Sr4Ir (Cmce); r²SCAN+rVV10; cell volume (Z = 4): 880.6 Å³
emplectite CuBiS2; PET-OMAD-S (machine-learned potential); cell volume: 338.9 Å³; number of atoms in the cell: 16
Ca2LaAg2Al7 (R-3m, rhombohedral); r²SCAN; cell volume (hexagonal axes, 36 atoms): 736.7 Å³; volume per atom: 20.46 Å³
CsNaCdTe2 (I-4m2, tetragonal); PBEsol+D3; cell volume: 342.7 Å³; number of formula units Z: 2